Computed values

orthorhombic Gd₂NpO₆ (space group Immm, No. 71) was studied in PBEsol, harmonic, where its top of the phonon spectrum by PBEsol equals 618 cm⁻¹, its most imaginary phonon (negative, or 0 if there is none) by PBEsol equals 0 cm⁻¹, its lowest optical phonon at Γ (negative if imaginary) by PBEsol equals 109 cm⁻¹ and its harmonic heat capacity at 298 K by PBEsol equals 182.7 J/(mol K).

orthorhombic KGaH₂ (space group Cmcm, No. 63) was studied in PBEsol, harmonic, where its top of the phonon spectrum by PBEsol equals 1615 cm⁻¹, its most imaginary phonon (negative, or 0 if there is none) by PBEsol equals 0 cm⁻¹, its frequency of the lowest optical phonon at the zone's centre by PBEsol (negative if imaginary) equals 84 cm⁻¹, its harmonic heat capacity at 298 K by PBEsol equals 66.0 J/(mol K), its mean frequency of K's vibrations by PBEsol equals 103 cm⁻¹ and its root-mean-square displacement of K along one axis at 298 K by PBEsol equals 0.160 Å.

Within PBEsol, harmonic, orthorhombic NaHF₂ (space group Pnnm, No. 58) is found to have a top of the phonon spectrum by PBEsol of 2090 cm⁻¹, a most imaginary phonon (negative, or 0 if there is none) by PBEsol of 0 cm⁻¹, a lowest optical phonon at Γ (negative if imaginary) by PBEsol of 76 cm⁻¹ and a harmonic heat capacity at 298 K by PBEsol of 68.4 J/(mol K). Experiment gives NaHF2 (R-3m) a heat capacity of 75 J/(mol K) (298 K).

Within PBEsol, harmonic, tetragonal BeInAlTe₄ (space group I4̄, No. 82) is found to have a top of the phonon spectrum by PBEsol of 476 cm⁻¹, a most imaginary phonon (negative, or 0 if there is none) by PBEsol of 0 cm⁻¹, a frequency of the lowest optical phonon at the zone's centre by PBEsol (negative if imaginary) of 58 cm⁻¹, a harmonic heat capacity at 298 K by PBEsol of 160.3 J/(mol K), a mean frequency of In's vibrations by PBEsol of 115 cm⁻¹ and a root-mean-square displacement of In along one axis at 298 K by PBEsol of 0.119 Å.

Within PBEsol, harmonic, vacancy-ordered double perovskite Cs₂PdI₆ is found to have a top of the phonon spectrum by PBEsol of 201 cm⁻¹, a most imaginary phonon (negative, or 0 if there is none) by PBEsol of 0 cm⁻¹, a frequency of the lowest optical phonon at the zone's centre by PBEsol (negative if imaginary) of 28 cm⁻¹, a harmonic heat capacity at 298 K by PBEsol of 221.4 J/(mol K), a mean frequency of Cs's vibrations by PBEsol of 48 cm⁻¹ and a root-mean-square displacement of Cs along one axis at 298 K by PBEsol of 0.192 Å.